First-principles data

PBEsol predicts that GaCuSeTe in I2<sub>1</sub>2<sub>1</sub>2<sub>1</sub> has a unit-cell volume (Z = 4) of 385.0 Å³.

HSE06 predicts that ScLuLa<sub>2</sub>O<sub>6</sub> in P-6m2 has a unit-cell volume of 192.9 Å³ and a number of formula units Z of 1.

r2SCAN+D3(BJ) predicts that VRbOI<sub>4</sub> in C2/m has a unit-cell volume of 457.3 Å³, a number of formula units Z of 2 and a volume per atom of 32.66 Å³.

PBEsol predicts that NiCu<sub>2</sub>Co in P3m1 has a unit-cell volume (Z = 1) of 43.44 Å³ and a volume per atom of 10.86 Å³.